GaBSb2 (P3m1) by PBEsol -> unit cell volume (Z = 1) 91.47 Å³
CsYO2 (#194) by HSE06 -> unit cell volume 164.3 Å³, number of atoms in the cell 8
KScSe2 (P-3m1) by HSE06 -> unit cell volume (4 atoms) 105.8 Å³
CdCu2GeTe2S2 (#5) by r2SCAN+rVV10 -> unit cell volume 376.8 Å³, number of atoms in the cell 16, volume per atom 23.55 Å³
Zr2GeC (#166) by LDA -> unit cell volume (hexagonal axes) 188.5 Å³, number of formula units Z 3
GaHfPt2 (#139) by r2SCAN -> unit cell volume (8 atoms) 132.4 Å³
Cu2MgGeTe2Se2 (#42) by N12 -> unit cell volume 801.7 Å³, number of formula units Z 4, volume per atom 25.05 Å³
Li4CaMgSi2 (R3m) by PET-OMat-S (machine-learned potential) -> unit cell volume (hexagonal axes, Z = 3) 454.5 Å³
Ga2Sr3As4 (#12) by PBEsol -> unit cell volume 463.6 Å³, number of formula units Z 2
HfSi5C6 (#156) by r2SCAN -> unit cell volume (Z = 1) 134.3 Å³, volume per atom 11.19 Å³
Ta4Ca3O12 (#229) by r2SCAN -> unit cell volume 498.2 Å³, number of formula units Z 2
Sc2ZnGeO6 (#164) by MACE-MPA-0+D3(BJ) (machine-learned potential) -> unit cell volume (Z = 1) 124.8 Å³
WSc2Ba3O9 (#164) by HSE06 -> unit cell volume 208.8 Å³, number of atoms in the cell 15
vanadium diselenide (#164) by PBE+D3(BJ) -> unit cell volume 56.54 Å³, number of atoms in the cell 3
HT-AlLiK2F6 by r2SCAN -> unit cell volume (hexagonal axes) 741.6 Å³, number of formula units Z 6
Co3La (#166) by r2SCAN -> unit cell volume (hexagonal axes, Z = 3) 217.3 Å³, volume per atom 18.11 Å³
BiMgRb (#129) by r2SCAN+rVV10 -> unit cell volume (Z = 2) 212.6 Å³, volume per atom 35.43 Å³
CrIn15Se16S8 (#8) by r2SCAN+rVV10 -> unit cell volume (Z = 2) 2594 Å³, volume per atom 32.43 Å³
Bi2ScSb (#36) by PBEsol -> unit cell volume 421.7 Å³, number of formula units Z 4
dicalcium nitride (#166) by LDA -> unit cell volume (hexagonal axes, Z = 3) 199.9 Å³
CdMgO2 (#156) by PBEsol -> unit cell volume (4 atoms) 55.82 Å³
cubic caesium germanium iodide by PET-OMat-S (machine-learned potential) -> unit cell volume (Z = 1) 217.6 Å³
SnMgSr2S5 (#36) by r2SCAN -> unit cell volume (Z = 4) 866.2 Å³, volume per atom 24.06 Å³
TaCu (P-6m2) by LDA -> unit cell volume 29.27 Å³, number of atoms in the cell 2